When monoclinic Mg2Ge4Te3Se3 [Cm] is calculated with TM, the calculated band gap is 0.59 eV.
When Pt5PbSi [P4/mmm] is calculated with HSE06 hybrid DFT, the calculated band gap is 0.00 eV.